{"formula": "BiCuZrS4", "sg": "Imma", "xc": "r²SCAN", "Cu–S nearest-neighbor distance [Å]": 2.31, "Zr–S nearest-neighbor distance [Å]": 2.56, "Bi–S nearest-neighbor distance [Å]": 2.77}
{"formula": "SrCoOSe", "sg": "P63mc", "xc": "r²SCAN", "Co–O nearest-neighbor distance [Å]": 1.84, "Sr–O nearest-neighbor distance [Å]": 2.43, "Co–Se nearest-neighbor distance [Å]": 2.46}
{"formula": "VMn2Co3", "sg": "Cmmm", "xc": "r²SCAN", "V–Co nearest-neighbor distance [Å]": 2.44, "Mn–Co nearest-neighbor distance [Å]": 2.48}
{"formula": "RaLaBr4", "sg": "C2/c", "xc": "r2SCAN+rVV10", "La–Br nearest-neighbor distance [Å]": 3.15, "Ra–Br nearest-neighbor distance [Å]": 3.37}
{"formula": "La4BiAs2Te", "sg": "P2/m", "xc": "r2SCAN+rVV10", "La–As nearest-neighbor distance [Å]": 3.08, "La–Bi nearest-neighbor distance [Å]": 3.27, "La–Te nearest-neighbor distance [Å]": 3.27}
{"formula": "Tl2YBiS4", "sg": "P2/m", "xc": "r2SCAN+rVV10", "Y–S nearest-neighbor distance [Å]": 2.76, "Bi–S nearest-neighbor distance [Å]": 2.82, "Tl–S nearest-neighbor distance [Å]": 3.17}
{"formula": "TiNiAs2", "sg": "Pnma", "xc": "r²SCAN", "Ni–As nearest-neighbor distance [Å]": 2.37, "Ti–As nearest-neighbor distance [Å]": 2.57}
{"formula": "MgIn2Ga6", "sg": "P6/mmm", "xc": "r²SCAN", "closest Ga–Ga contact distance [Å]": 2.46, "Mg–Ga nearest-neighbor distance [Å]": 3.19, "In–Ga nearest-neighbor distance [Å]": 3.20}
{"formula": "SrCuCrTe3", "sg": "P21/m", "xc": "r2SCAN+rVV10", "closest Cu–Cu contact distance [Å]": 2.61, "Cu–Te nearest-neighbor distance [Å]": 2.63, "Cr–Te nearest-neighbor distance [Å]": 2.74, "Sr–Te nearest-neighbor distance [Å]": 3.31}
{"formula": "ordered BaHf0.5Zr0.5Se3", "sg": "Fm-3m", "xc": "r2SCAN+rVV10", "Hf–Se nearest-neighbor distance [Å]": 2.60, "Zr–Se nearest-neighbor distance [Å]": 2.62, "Ba–Se nearest-neighbor distance [Å]": 3.69}
{"formula": "LaPt2Cu3", "sg": "Cmmm", "xc": "r²SCAN", "closest Cu–Cu contact distance [Å]": 2.45, "Pt–Cu nearest-neighbor distance [Å]": 2.59, "La–Cu nearest-neighbor distance [Å]": 3.01}
{"formula": "Fe2Ni8As", "sg": "C2/m", "xc": "r²SCAN", "Fe–Ni nearest-neighbor distance [Å]": 2.42, "closest Ni–Ni contact distance [Å]": 2.45, "Ni–As nearest-neighbor distance [Å]": 2.47}